Q: What does DFT (r2SCAN) give for tetragonal Al$_{3}$ZnAu$_{4}$Sr$_{2}$ in P$\bar{4}$m2, #115?
A: The elastic constant (C11) is 124 GPa, the elastic constant (C12) is 40.4 GPa, the elastic constant (C13) is 72.5 GPa, the elastic constant (C33) is 104 GPa, the elastic constant (C44) is 25.6 GPa and the elastic constant (C66) is 15.4 GPa.

Q: What does r2SCAN+U give for K$_{2}$Co(SO$_{4}$)$_{2}$·6H$_{2}$O Tutton's salt?
A: The elastic constant (C11) is 39.6 GPa, the elastic constant (C12) is 21.9 GPa, the elastic constant (C13) is 21.8 GPa, the elastic constant (C22) is 45.0 GPa, the elastic constant (C23) is 16.8 GPa and the elastic constant (C33) is 46.3 GPa.

Q: What does DFT (r2SCAN) give for monoclinic Mg$_{2}$La$_{6}$Ca in C2/m, #12?
A: The elastic constant (C11) is 43.5 GPa, the elastic constant (C12) is 18.1 GPa, the elastic constant (C13) is 17.5 GPa, the elastic constant (C22) is 45.2 GPa, the elastic constant (C23) is 17.9 GPa and the elastic constant (C33) is 42.4 GPa.

Q: What does DFT (r2SCAN) give for tetragonal IrNi$_{2}$Zr in P4/mmm, #123?
A: The elastic constant (C11) is 332 GPa, the elastic constant (C12) is 188 GPa, the elastic constant (C13) is 156 GPa, the elastic constant (C33) is 271 GPa, the elastic constant (C44) is 130 GPa and the elastic constant (C66) is 124 GPa.

Task: estimate the DFT (r2SCAN) result for Ni3FeS4 in P-43m.
Answer: elastic constant (C11) 108 GPa, elastic constant (C12) 27.3 GPa and elastic constant (C44) 19.3 GPa

Task: estimate the DFT (r2SCAN) result for ThCr2Si2-type Co$_{2}$TlSe$_{2}$.
Answer: elastic constant (C11) 92.3 GPa, elastic constant (C12) 28.7 GPa, elastic constant (C13) 27.3 GPa, elastic constant (C33) 62.4 GPa, elastic constant (C44) 17.1 GPa and elastic constant (C66) 27.8 GPa

In the lab, Al2Ca3Si3O12 (Ia-3d) shows a C11 of 321.7 GPa (grossular, garnet, single crystal, 298 K, 99 mol% grossular), a C12 of 92.2 GPa (grossular garnet, single crystal, 300 K) and a C44 of 102.9 GPa (grossular garnet, single crystal, 300 K).
Task: estimate the DFT (r2SCAN) result for grossular (Al$_{2}$Ca$_{3}$Si$_{3}$O$_{12}$).
Answer: elastic constant (C11) 325 GPa, elastic constant (C12) 93.6 GPa and elastic constant (C44) 104 GPa

Task: estimate the DFT (r2SCAN) result for monoclinic Mn$_{10}$LaSi$_{2}$ in C2, #5.
Answer: elastic constant (C46) 1.6 GPa

Q: What does DFT (r2SCAN) give for monoclinic Pd$_{6}$RhV$_{2}$ in C2/m, #12?
A: The elastic constant (C44) is 112 GPa, the elastic constant (C55) is 103 GPa, the elastic constant (C66) is 116 GPa, the elastic constant (C15) is -6.4 GPa, the elastic constant (C25) is 9.2 GPa and the elastic constant (C35) is 0.6 GPa.

Task: estimate the DFT (r2SCAN) result for Ag2Se in Pnma.
Answer: elastic constant (C44) 20.3 GPa, elastic constant (C55) 14.2 GPa and elastic constant (C66) 13.4 GPa

Task: estimate the DFT (r2SCAN) result for IrPdZnIn in Pmmm.
Answer: elastic constant (C44) 80.4 GPa, elastic constant (C55) 95.4 GPa and elastic constant (C66) 89.1 GPa

Task: estimate the DFT (r2SCAN) result for Hf3SnB in Cmcm.
Answer: elastic constant (C44) 91.9 GPa, elastic constant (C55) 93.5 GPa and elastic constant (C66) 108 GPa